First-principles data

Formula	Symmetry	Functional	Result
Hf4WAl2Si	I4/mcm	r²SCAN	density 11.22 g/cm3; energy relative to the most stable decomposition products 77 meV/atom; cohesive energy 6.12 eV per atom
Ra3Sb2S8	P-3m1	r2SCAN+rVV10	avg. Bader charge (Ra) 1.59 e; avg. Bader charge (Sb) 1.65 e; avg. Bader charge (S) -1.01 e